TaCeSbO (P4/nmm) | TM | cell volume 156.5 Å³ | number of atoms in the cell 8
ZrI4 (P-43m) | r2SCAN+D3(BJ) (remark: doubtful) | unit cell volume 238.7 Å³ | number of atoms in the cell 5